DFT results

Within DFT-r2SCAN, trigonal CaAl2C2 (#164) is found to have a lowest optical phonon at the zone centre (negative if imaginary) of 202.0 cm⁻¹, a mean lattice thermal conductivity at 300 K of 30.05 W/(m K), a lattice thermal conductivity across the c axis at 300 K of 35.19 W/(m K), a lattice thermal conductivity along the c axis at 300 K of 19.76 W/(m K) and a mean lattice thermal conductivity at 300 K with a single isotope of each element of 30.99 W/(m K).
Ta2VSiC4 (P3m1) was studied in MACE-MPA-0 (machine-learned potential), where its lowest optical phonon at the zone centre (negative if imaginary) equals 47.63 cm⁻¹.
tetragonal Ni2CuSn (#139) (-1% biaxial strain in the (001) plane) was studied in PET-MAD-S 1.6 (machine-learned potential), where its lowest optical phonon at the zone centre (negative if imaginary) equals 137.9 cm⁻¹.
LaCoNiP2 (I-4m2) was studied in DFT-PBEsol, where its lowest optical phonon at the zone centre (negative if imaginary) equals 122.7 cm⁻¹.
monoclinic SrAu2Ga (#12) (on the lattice of SrCu2Ga) was studied in DFT-HSE06, where its lowest optical phonon at the zone centre (negative if imaginary) equals 75.38 cm⁻¹.
Within rVV10, PtCl3I (C2/m) (-2.4% biaxial strain in the (001) plane) is found to have a lowest optical phonon at the zone centre (negative if imaginary) of 58.54 cm⁻¹.
CrB-type ScSi (Cmcm) (-2% uniaxial strain along [010]) was studied in DFT-PBEsol, where its lowest optical phonon at the zone centre (negative if imaginary) equals 193.7 cm⁻¹.
Within DFT-PBEsol, trigonal In5AlSb6 (#156) is found to have a lowest optical phonon at the zone centre (negative if imaginary) of 22.33 cm⁻¹.
Within DFT-PBEsol, tetragonal RbN3 (#123) is found to have a lowest optical phonon at the zone centre (negative if imaginary) of 97.62 cm⁻¹, a mean electronic relative permittivity of 2.535, a long-wavelength refractive index (mean over directions) of 1.592 and a birefringence (extraordinary less ordinary index) of 0.412.
Within MACE-MPA-0 (machine-learned potential), RuAl2 (Fddd) (-1% biaxial strain in the (100) plane) is found to have a lowest optical phonon at the zone centre (negative if imaginary) of 131.5 cm⁻¹.
Within MACE-MPA-0 (machine-learned potential), trigonal Mn2Co3Al (#164) is found to have a lowest optical phonon at the zone centre (negative if imaginary) of 105.2 cm⁻¹.
Within DFT-r2SCAN, orthorhombic Y2Mn2CoCuGe4 (#21) is found to have a lowest optical phonon at the zone centre (negative if imaginary) of 54.15 cm⁻¹.
Within MEAM (force field), monoclinic V3Co7 (#12) is found to have a lowest optical phonon at the zone centre (negative if imaginary) of 98.67 cm⁻¹.
Within DFT-PBEsol, SiC (Imm2) (at 8 GPa) is found to have a lowest optical phonon at the zone centre (negative if imaginary) of 298.4 cm⁻¹.
trigonal Ca3Mg2Cu2As4 (#164) (on the lattice of Sr3Mg2Cu2As4) was studied in DFT-r2SCAN, where its lowest optical phonon at the zone centre (negative if imaginary) equals 49.62 cm⁻¹.
monoclinic Ag2Al2STeSe2 (#5) was studied in DFT-PBEsol, where its lowest optical phonon at the zone centre (negative if imaginary) equals 27.16 cm⁻¹.